Simulation summary

According to r2SCAN+U+rVV10, CsAgFe2Br8 [P-3, #147] has an E(VB) − E(VB−1) in the spin channel of the valence-band maximum of 0.00 eV.
At the r2SCAN+rVV10 level, Tl2TmNpSe4 [P2/m, #10] shows an E(VB) − E(VB−1) in the spin channel of the valence-band maximum of 0.31 eV.
According to r2SCAN+U, MgNiPdF6 [P42nm] has an E(VB) − E(VB−1) in the spin channel of the valence-band maximum of 0.15 eV.
According to r2SCAN+U+rVV10, hexagonal RbMnCl3 has an E(VB) − E(VB−1) in the spin channel of the valence-band maximum of 0.00 eV.
At the r²SCAN level, La2AgPtO6 [C2/m, #12] shows an E(VB) − E(VB−1) in the spin channel of the valence-band maximum of 0.01 eV.
At the r2SCAN+rVV10 level, Cs4P3 [Cmcm, #63] shows an E(VB) − E(VB−1) in the spin channel of the valence-band maximum of 0.56 eV.
According to r²SCAN, Ba3BiRuIrO9 [Cc] has an E(VB) − E(VB−1) in the spin channel of the valence-band maximum of 0.00 eV.
At the r2SCAN+U level, LiCeF4 [I4_1/a, #88] shows an E(VB) − E(VB−1) in the spin channel of the valence-band maximum of 0.00 eV.
At the r²SCAN level, LiPdInF6 [P42nm] shows an E(VB) − E(VB−1) in the spin channel of the valence-band maximum of 0.00 eV.
According to r2SCAN+U, MgFeRhO4 [P4_122, #91] has an E(VB) − E(VB−1) in the spin channel of the valence-band maximum of 0.00 eV.
At the r2SCAN+U level, Li2ZnMnCl6 [R3] shows an E(VB) − E(VB−1) in the spin channel of the valence-band maximum of 0.00 eV.
According to r²SCAN, SrCu2O3 [Cmmm] has an E(VB) − E(VB−1) in the spin channel of the valence-band maximum of 0.00 eV.
According to r2SCAN+U, Mg2Ni2Ta2O9 [P-3c1, #165] has an E(VB) − E(VB−1) in the spin channel of the valence-band maximum of 0.00 eV.
According to r2SCAN+U, ordered Na1.5Li1.5VF6 [R-3c, #167] has an E(VB) − E(VB−1) in the spin channel of the valence-band maximum of 0.00 eV.
According to r2SCAN+rVV10, KAgPuS3 [Cmcm] has an E(VB) − E(VB−1) in the spin channel of the valence-band maximum of 0.18 eV.
According to r2SCAN+U, K2FeAlB2P4O16(OH)2 [P1, #1] has an E(VB) − E(VB−1) in the spin channel of the valence-band maximum of 0.03 eV.
At the r2SCAN+U level, CrZrF6 [I4/mmm, #139] shows an E(VB) − E(VB−1) in the spin channel of the valence-band maximum of 1.08 eV.
At the r²SCAN level, Rb2NpO4(O2) [Immm, #71] shows an E(VB) − E(VB−1) in the spin channel of the valence-band maximum of 0.20 eV.
According to r2SCAN+rVV10, Au(AsF6)F [P2_1/c, #14] has an E(VB) − E(VB−1) in the spin channel of the valence-band maximum of 0.00 eV.
At the r2SCAN+rVV10 level, K4Ce3ScS8 [R-3m, #166] shows an E(VB) − E(VB−1) in the spin channel of the valence-band maximum of 0.00 eV and a splitting between the highest spin-up and highest spin-down valence states of 0.03 eV.
According to r2SCAN+rVV10, Tl2HgPuSe4 [P2/m, #10] has an E(VB) − E(VB−1) in the spin channel of the valence-band maximum of 0.13 eV.
According to r2SCAN+U, MgFeTiO4 [P4_122, #91] has an E(VB) − E(VB−1) in the spin channel of the valence-band maximum of 0.00 eV.
According to r²SCAN, BaAg(SO4)2 [P-1, #2] has an E(VB) − E(VB−1) in the spin channel of the valence-band maximum of 0.01 eV.
According to r2SCAN+U, HoFeTeO6 [P-31c, #163] has an E(VB) − E(VB−1) in the spin channel of the valence-band maximum of 0.00 eV.
At the r²SCAN level, Pu4MoO10 [R-3m, #166] shows an E(VB) − E(VB−1) in the spin channel of the valence-band maximum of 0.17 eV.
At the r2SCAN+rVV10 level, Rb2GdScS4 [P-3m1, #164] shows an E(VB) − E(VB−1) in the spin channel of the valence-band maximum of 0.00 eV.
At the r2SCAN+U level, PbMoP2O8 [C2/c, #15] shows an E(VB) − E(VB−1) in the spin channel of the valence-band maximum of 0.00 eV.
At the r²SCAN level, AcGeRuO6 [P-31c] shows an E(VB) − E(VB−1) in the spin channel of the valence-band maximum of 0.00 eV.
According to r2SCAN+U, LiFeSi2O6 pyroxene [P2_1/c, #14] has an E(VB) − E(VB−1) in the spin channel of the valence-band maximum of 0.00 eV.
According to r²SCAN, Bi2CmO4At [P4/mmm, #123] has an E(VB) − E(VB−1) in the spin channel of the valence-band maximum of 0.00 eV.
According to r2SCAN+rVV10, TlAgScBr6 [C2] has an E(VB) − E(VB−1) in the spin channel of the valence-band maximum of 0.08 eV.
At the r2SCAN+rVV10 level, Rb2MnP2S6 [P2_1/c, #14] shows an E(VB) − E(VB−1) in the spin channel of the valence-band maximum of 0.00 eV.